Calculated properties

crystal & space group & theory & result \\
\hline
Ti8MnSi2 & Immm & r²SCAN & electrons per atom (filled shells, Ti 3d) 3.0; band centre from the Fermi level (filled shells, Ti 3d) -1.60 eV; electrons per atom (filled shells, Mn 3d) 6.0; band centre from the Fermi level (filled shells, Mn 3d) -1.92 eV; electrons per atom (filled shells, Si 3p) 3.3; band centre from the Fermi level (filled shells, Si 3p) -3.38 eV \\
Ti4Ta2Si3C3 & C2/c & r²SCAN & electrons per atom (filled shells, C 2p) 3.3; band centre from the Fermi level (filled shells, C 2p) -4.19 eV \\
Gd4IrCd & F-43m & r²SCAN & electrons per atom (filled shells, Cd 4d) 9.9; band centre from the Fermi level (filled shells, Cd 4d) -8.83 eV \\
Sc2GaN & R-3m & r²SCAN & electrons per atom (filled shells, Sc 3d) 1.6; band centre from the Fermi level (filled shells, Sc 3d) -2.54 eV; electrons per atom (filled shells, Ga 4s) 1.3; band centre from the Fermi level (filled shells, Ga 4s) -5.80 eV; electrons per atom (filled shells, Ga 4p) 2.3; band centre from the Fermi level (filled shells, Ga 4p) -2.01 eV \\
V6MnGa5 & Cmmm & r²SCAN & electrons per atom (filled shells, Ga 4p) 2.5; band centre from the Fermi level (filled shells, Ga 4p) -3.78 eV \\
Ti2Ni2Pt & P4/mbm & r²SCAN & electrons per atom (filled shells, Ti 3d) 2.9; band centre from the Fermi level (filled shells, Ti 3d) -2.32 eV; electrons per atom (filled shells, Ni 3d) 8.8; band centre from the Fermi level (filled shells, Ni 3d) -2.47 eV; electrons per atom (filled shells, Pt 5d) 8.9; band centre from the Fermi level (filled shells, Pt 5d) -3.77 eV \\
Tl2PbCu2Br6 & C2/m & r²SCAN+rVV10 & electrons per atom (filled shells, Tl 6s) 2.0; band centre from the valence band top (filled shells, Tl 6s) -4.67 eV; electrons per atom (filled shells, Tl 6p) 0.7; electrons per atom (filled shells, Pb 6s) 2.0; band centre from the valence band top (filled shells, Pb 6s) -7.52 eV; electrons per atom (filled shells, Pb 6p) 1.4 \\
Y3Ir4Sn4 & Immm & r²SCAN & electrons per atom (filled shells, Sn 5p) 2.8; band centre from the Fermi level (filled shells, Sn 5p) -3.42 eV \\